First-principles data

With r²SCAN, we obtain for Ag$_2$TaSbO$_6$ (Imm2) a unit cell volume (Z = 4) of 555.6 Å³. With r²SCAN, we obtain for Ta$_6$Mo$_5$Co (Immm) a unit cell volume (24 atoms) of 389.6 Å³ and a volume per atom of 16.23 Å³. With SevenNet-l3i5+D3(BJ) (machine-learned potential), we obtain for C$_3$H$_5$AuClN (P2$_1$/m) a unit cell volume of 258.0 Å³ and a number of atoms in the cell of 22. Calculations on TlPbGaBr$_6$ (P3) with r2SCANh yield a unit cell volume of 292.3 Å³, a number of atoms in the cell of 9 and a volume per atom of 32.47 Å³. Calculations on SnHfMoSe$_6$ (P3m1) with rVV10 yield a unit cell volume (Z = 1) of 222.1 Å³. Calculations on TiNiCu (Cmcm) with PBEsol yield a unit cell volume of 148.6 Å³, a number of formula units Z of 4 and a volume per atom of 12.38 Å³. With r²SCAN, we obtain for bcc Nb a unit cell volume (2 atoms) of 35.89 Å³. With PBEsol, we obtain for RbBaF3 (R3c) a unit cell volume (hexagonal axes, 30 atoms) of 692.1 Å³ and a volume per atom of 23.07 Å³. With r²SCAN, we obtain for Pt$_5$SnSi (P4/mmm) a unit cell volume (Z = 1) of 111.4 Å³ and a volume per atom of 15.92 Å³. With PBEsol, we obtain for W2CrFe (Fm-3m) a unit cell volume of 213.1 Å³ and a number of formula units Z of 4. With MACE-MPA-0 (machine-learned potential), we obtain for BeO (P4$_2$/mnm) a unit cell volume of 57.82 Å³ and a number of atoms in the cell of 8. Calculations on GaBP$_2$ (R3m) with PET-OMat-S+D3(BJ) (machine-learned potential) yield a unit cell volume (hexagonal axes) of 186.7 Å³, a number of atoms in the cell of 12 and a volume per atom of 15.56 Å³.